Simulation summary

## Bi2FeO(SeO3)2Cl3 (P21/m)
r²SCAN+U+rVV10 and HSE06 results
static dielectric constant: 22.6

## B2 PdAl (Pm-3m)
DFT (r2SCAN) results
bulk modulus: 171 GPa

## Ta3S4 (C2/m)
DFT (r2SCAN) results
remark: metallic, and in good metals electrons carry most of the heat
bulk over shear modulus: 1.70
longitudinal sound speed: 4.91 km/s
transverse sound speed: 2.82 km/s
mean sound speed: 3.13 km/s
Debye temperature: 359 K
minimum lattice thermal conductivity: 0.87 W/(m K)

## Ti5Se4 (I4/m)
DFT (r2SCAN) results
field gradient Vzz (Se): 3.33 ×10²¹ V/m²
field gradient's asymmetry (Se): 0.28

## Fe4Co4PtNi (P4mm), Cr_Fe (site 1 of 4), site fraction 1/16
DFT (r2SCAN) results
density of states within about 0.4 eV of the Fermi level: 0.483 states/eV per atom
spin polarisation near the Fermi level: -31.50 %
largest spin moment on one atom: 3.114 μB

## Mg4Nb2O9(0001) covered by ferric oxide (0001)
r²SCAN+rVV10 with HSE06 band edges results
valence offset (film less substrate): 1.13 eV
conduction offset (film less substrate): -0.676 eV

## CaBiCuS3(100) slab (P21/m), outermost layer Cu, subsurface S, from the bulk band edges
DFT (r2SCAN) results
surface ionization energy: 4.52 eV

## Dy2HfS5 (Pnma)
DFT (r2SCAN) results
remark: 4f levels left out
energy above hull: 5 meV/atom
density: 6.84 g/cm³
formation energy with spin-orbit coupling: -2.171 eV/atom